Simulation summary

Crystal, Symmetry, Case, Functional, Remark, Result
M'-type yttrium tantalate, -, +3% [010]/[100] shear strain, HSE06+BSE, -, binding energy of the first direct exciton 1.089 eV; energy of the lowest optically active exciton 5.501 eV; BSE refractive index at 589 nm 2.183
TlCu(SO4)(OH), P2_1/m, -, r2SCAN+rVV10, -, energy per unit area required to peel a layer from the bulk 25.8 meV Å⁻²; energy cost per atom of exfoliating a layer 37 meV atom⁻¹; monolayer E_vac − E_VBM 5.66 eV; monolayer electron affinity 4.03 eV
AuAsS, Pca21, at 300 K, r2SCAN+rVV10, -, κ_lat 13 W m-1 K-1; isotope-pure lattice thermal conductivity (LTC) 13 W m-1 K-1; lattice thermal conductivity including grain-boundary scattering (100 nm grains) 6.2 W m-1 K-1; lattice heat diffusivity 7.5 mm²/s; constant-volume heat capacity 1.75 MJ/(m³ K); heat-capacity-weighted phonon–phonon linewidth in per cent of frequency 0.79
europium(II) tetraborate (EuB4O7), Pmn2_1, -, r²SCAN, -, Eu magnetic moment 6.80 μ_B
AgNb2Se4S2, C2/m, -, r2SCAN+rVV10, -, enthalpy of formation -0.7 eV/atom
BaLaAgS3, Pnma, -, r2SCAN+rVV10, -, mean energy of the filled lanthanum 4f states measured from the valence band edge -1.42 eV; per-atom electron population of the occupied S(3p) states 5.0; mean energy of the filled sulfur 3p states measured from the valence band edge -2.20 eV
In2BiP, P-4m2, -, SevenNet-0+D3(BJ) (machine-learned potential), doubtful: it relaxed to a cell whose proportions differ from the given one's by over 8%, second-order elastic constant C44 7.18 GPa; polycrystalline Poisson's ratio ν (Hill average) 0.411; aggregate compressional wave velocity V_P 2.878 km/s; v_t (polycrystal) 1.117 km/s; θ_D from elastic constants 119.3 K
Ti3TaNi12, P4/mmm, -, r²SCAN, -, DOS(E_F) (with SOC) 0.65 per eV per atom; atomisation energy per atom including spin-orbit effects 5.15 eV/atom
CaPtAuIn2, P4/nmm, -, r²SCAN, -, "optical dielectric constant (real part, 633 nm) -13; imaginary part of the relative permittivity at 633 nm 10"
Tl2Nb3Br9, C2/m, temp. 600 K, r2SCAN+rVV10, -, percentage ratio of third-order to harmonic forces under classical thermal sampling 25; Γ_4ph as a percentage of Γ_total for heat-carrying phonons 24; coherence contribution to lattice thermal conductivity in percent 50
CaLu2O4, Pnma, "Zr dopant on a Lu site, Wyckoff 4c, x = 0.08, y = 0.25, z = 0.89", r2SCAN with HSE06 band edges, further charges may be stable, (+/0) level relative to the valence band maximum 4.72 eV; (+/0) level's depth below the conduction band minimum 0.62 eV
Co3Ga2Ge, Cmmm, -, PBEsol, -, V/N 12 Å³/atom
AlF3(10-14)/CsHgF3(100) heterointerface, -, -, r2SCAN+rVV10 with HSE06 band edges, -, valence band offset ΔE_v (positive if lower in CsHgF3) -3.64 eV; conduction band offset ΔE_c (positive if lower in CsHgF3) 4.78 eV
MgNbPt2, P4/mmm, -, r²SCAN, -, modulus of elasticity in shear 97.1 GPa; Young's modulus E 246 GPa; ν 0.27; crystal density 13.3 g/cc; bulk modulus B 176 GPa; A_U 0.47
LiYCuIn, F-43m, -, r²SCAN, -, per-atom electron population of the occupied In(5p) states 2.9; centre of gravity of the occupied In 5p states with respect to the Fermi energy -2.02 eV
Ca3Cu4Ge4, Immm, -, r²SCAN, "metallic, and in good metals electrons carry most of the heat", ratio of bulk modulus to shear modulus 2.01; longitudinal sound velocity v_L 4.86 km/s; shear wave velocity 2.66 km/s; Debye velocity 2.97 km/s; T_D 331 K; minimum lattice thermal conductivity 0.80 W m-1 K-1